DFT results

| compound | space group | system | functional | result | measured |
|---|---|---|---|---|---|
| potassium chloride (100) (Fm-3m) on top of zinc thioaluminate (100) (Fd-3m) | - | - | r2SCAN+rVV10 with HSE06 band edges | valence band offset (KCl relative to ZnAl2S4) -0.788 eV; conduction band offset (KCl relative to ZnAl2S4) 2.39 eV | - |
| GeInSbSe4 | R3m, rhombohedral | shear strain of +6.75% between the [11-20] and [0001] directions | rVV10 | lowest optical-branch frequency at the BZ center (negative for an imaginary mode) 29.17 cm⁻¹ | - |
| B3Ba3BiO9 | R-3, rhombohedral | - | r2SCAN | EFG Vzz (Ba) 7.55 ×10²¹ V/m²; EFG asymmetry parameter η at the Ba site 0.48; magnitude of the Ba quadrupole coupling constant 43.1 MHz; highest NQR transition frequency for Ba 22.4 MHz; EFG Vzz (B) 3.05 ×10²¹ V/m²; EFG asymmetry parameter η at the B site 0.19 | - |
| Se3TeTiZr | Cm, monoclinic | (100) biaxial strain, ε = -2% | r2SCAN+rVV10 | electronic DOS in a window of about ±0.2 eV centered on the Fermi energy 0.203 states/eV per atom; E(ε) − E(0) 8.155 meV per atom; mean in-plane stress σ∥ (positive = tensile) -2.462 GPa | - |
| PRhSe | P213, cubic | - | r2SCAN | energy above hull (E_hull) 20 meV per atom; crystal binding energy relative to isolated atoms 4.52 eV atom⁻¹; mass per unit volume 7.15 g/cm^3 | density = 7.26 g/cm³ (pyrite type, 298 K, ordered, X-ray density) |
| FeIrRhV | I-4m2, tetragonal | - | r2SCAN | magnetization M 0.0 μB per atom | - |
| Sc6Mg6ReAu11Sn12 | Pm | - | PBEsol | mass per unit volume 8.75 g/cm^3; Fermi-level density of states 0.44 per eV per atom | - |
| SrIrIn6 | Pmma | (001) surface, ending in half a plane of In over In | r2SCAN | γ_surf 0.8 J m⁻² | - |
| MgO | Fm-3m | Na on Mg's site next to interstitial H | PBE0 | charge-state transition level (2−/0) referenced to the VBM 5.79 eV | - |
| AgMgCrCl6 | P-31c | - | r2SCAN+U shifted to the HSE06 gap | long-wavelength limit of the optical refractive index n∞ 1.92; optical permittivity ε_opt 3.68; n(589 nm) 1.99; Δn(λ → ∞) 0.005; Δn(589 nm) 0.002; Abbe number (νd) 16 | - |
| C4H6S4 | P21/c, monoclinic | - | r2SCAN+rVV10 | C11 21.1 GPa; C12 6.6 GPa; C13 3.7 GPa; C22 25.7 GPa; C23 8.8 GPa; C33 35.3 GPa | - |
| Fm-3m Mg2Si(110) on Fd-3m La2Zr2O7(110) | - | - | r2SCAN+rVV10 | W_sep 0.814 J m⁻²; minimum interfacial distance 1.95 angstrom; interfacial dipole shift 1.12 eV | - |
| Cu10PtRh | C2/m, monoclinic | - | PBEsol | electronic DOS in a window of about ±0.4 eV centered on the Fermi energy 0.444 states/eV per atom; GH 57.95 GPa; Hill Young's modulus EH 157.6 GPa; highest phonon frequency at q = 0 for the cell used in the calculation 266.0 cm⁻¹; energy of mixing ΔE_mix (reference states: RhCu5 and PtCu5, both in space group Cmmm) 1.758 meV per atom; polycrystalline Poisson's ratio ν (Hill average) 0.359 | - |
| CaCrO8P2Sr | P-1, triclinic | - | r2SCAN+U | electron band mass 24.00 m_0 | - |
| Fe2O5Pd | C2/c, monoclinic | - | HSE06 | calculated lowest direct bandgap 2.05 eV | - |
| BeLaN3Ti | P21/m, monoclinic | - | r2SCAN | electron band mass 1.10 m_0 | - |